Calculated properties

ZrTaSi (space group P-62m), with the lattice vectors of ZrMoSi by OFR2 -> DOS within ~0.2 eV of E_F 0.976 states/eV per atom
CoPt4Zn (space group P4/mmm) by HSE06 -> DOS within ~0.2 eV of E_F 0.318 states/eV per atom, spin polarisation near the Fermi level -6.54 %, max. atomic spin moment m_s 2.362 μB
Ta2Ni (space group I4/mmm) by HSE06 -> DOS within ~0.2 eV of E_F 0.852 states/eV per atom, mean Fermi speed 4.226 10⁵ m/s
ScHfN2 (space group R-3m) by PBEsol -> DOS within ~0.2 eV of E_F 0.224 states/eV per atom, mean Fermi speed 8.737 10⁵ m/s, shear modulus (VRH average) 184.8 GPa, E_Hill 443.0 GPa, c11 490.8 GPa, c12 116.9 GPa
Pt2Pd3Cu (space group P4/mmm), +1.6% uniaxial strain along [100] by r2SCAN+D3(BJ)-ATM -> DOS within ~0.2 eV of E_F 1.399 states/eV per atom, strain energy 1.752 meV/atom, σ (uniaxial, tension positive) 2.409 GPa
PbGeS3 (space group P-31m) by HSE06 (remark: doubtful) -> DOS within ~0.2 eV of E_F 0.392 states/eV per atom
Ta2S5 (space group Cmmm) by LDA -> DOS within ~0.2 eV of E_F 0.571 states/eV per atom
TiPd7 (space group I4/mmm), (100) surface, 9.7 Å film by PBEsol -> DOS within ~0.2 eV of E_F 0.816 states/eV per atom
Ti5ZnGa2 (space group I4/mmm) by PBEsol -> DOS within ~0.2 eV of E_F 0.932 states/eV per atom
ScAuAg (1 1 0) surface (space group I4mm), slab thickness = 7.4 Å by HSE06 -> DOS within ~0.2 eV of E_F 0.568 states/eV per atom
Hf3RhPd2Al3 (10-10) surface (space group P-62m), slab thickness = 12.4 Å by r2SCAN -> DOS within ~0.2 eV of E_F 0.610 states/eV per atom
GaGeSbSe4 (space group R3m), with the lattice vectors of ScGeSbSe4 by r2SCAN -> DOS within ~0.2 eV of E_F 0.096 states/eV per atom
V2ZnN (space group P63/mmc) by HSE12s -> DOS within ~0.2 eV of E_F 0.499 states/eV per atom
Pd5Mn (space group Cmmm) by PBEsol -> DOS within ~0.2 eV of E_F 1.149 states/eV per atom, spin polarisation near the Fermi level 12.25 %, max. atomic spin moment m_s 3.822 μB
FeCo2Pt (space group P4/mmm) by optB88-vdW -> DOS within ~0.2 eV of E_F 1.051 states/eV per atom, mean Fermi speed 3.142 10⁵ m/s, spin polarisation near the Fermi level -50.84 %, max. atomic spin moment m_s 2.759 μB
Re2MoTe6 (space group C2/m), with the lattice vectors of Ta2MoTe6 by LDA -> DOS within ~0.2 eV of E_F 0.875 states/eV per atom
Ta2IrO6 (space group P-3m1) by r2SCAN+rVV10 -> DOS within ~0.2 eV of E_F 0.489 states/eV per atom
PtAg4In (space group P-6m2) by r2SCAN -> DOS within ~0.2 eV of E_F 0.320 states/eV per atom
In2BSbAs2 (space group Imm2), +0.5% uniaxial strain along [100] by r2SCAN -> DOS within ~0.2 eV of E_F 0.106 states/eV per atom, strain energy 0.112 meV/atom, σ (uniaxial, tension positive) 0.390 GPa
Si4GeSn3 (space group Cmm2), +4.5% biaxial strain in the (001) plane by r2SCAN -> DOS within ~0.2 eV of E_F 0.028 states/eV per atom, strain energy 35.17 meV/atom, average in-plane stress (tensile positive) 4.604 GPa
BaHfAu2Ga2 (space group P-6m2) by HSE03 -> DOS within ~0.2 eV of E_F 0.415 states/eV per atom
TiPdNiAl (space group P-6m2), with the lattice vectors of HfPdNiAl by LAK -> DOS within ~0.2 eV of E_F 0.682 states/eV per atom
Ta3VCo2 (space group Fmm2), +1% uniaxial strain along [001] by LDA -> DOS within ~0.2 eV of E_F 0.933 states/eV per atom
CoVS3 (1 0 0) surface (space group P21/m), slab thickness = 5.8 Å by r2SCAN+rVV10 -> DOS within ~0.2 eV of E_F 0.871 states/eV per atom
TiAu4 (space group I4/m), +0.75% [100] uniaxial strain by WC -> DOS within ~0.2 eV of E_F 0.680 states/eV per atom
Heusler FeCo2Ge, -1% isotropic strain within the (001) plane by PBEsol+SOC (remark: doubtful: the average over energy may be far from the value at the Fermi level itself, and can even change the other way) -> DOS within ~0.2 eV of E_F 1.092 states/eV per atom
Pd3Ni2AgIn2 (space group R3m) by PBEsol -> DOS within ~0.2 eV of E_F 0.572 states/eV per atom
SrCaIrPtSn4 (space group Amm2), +1% biaxial strain in the (001) plane by optB88-vdW -> DOS within ~0.2 eV of E_F 0.409 states/eV per atom
WCo7 (space group Fm-3m) by PBEsol -> DOS within ~0.2 eV of E_F 1.059 states/eV per atom, spin polarisation near the Fermi level -47.32 %, max. atomic spin moment m_s 1.814 μB
Sr2CuPd3P4 (space group P-4m2), +1.5% isotropic strain within the (001) plane by r2SCAN (remark: doubtful) -> DOS within ~0.2 eV of E_F 0.382 states/eV per atom, strain energy 3.470 meV/atom
Ba2Zn3 (space group Immm) by PBEsol -> DOS within ~0.2 eV of E_F 0.607 states/eV per atom, shear modulus (VRH average) 12.67 GPa, E_Hill 32.93 GPa, ħω_p (directional average) 3.512 eV, directionally averaged resistivity–mean free path product 20.74 10⁻¹⁶ Ω m², Voigt-Reuss-Hill Poisson ratio ν_VRH 0.300
NbNi2 (space group Fd-3m) by r2SCAN+rVV10 -> DOS within ~0.2 eV of E_F 1.657 states/eV per atom